Simulation summary

| Crystal | Space group | Theory | Static dielectric constant |
|---|---|---|---|
| Cu<sub>4</sub>ZrTe<sub>4</sub> (copper zirconium telluride) | I-42m, tetragonal | r²SCAN and r²SCAN+rVV10 | 10.9 |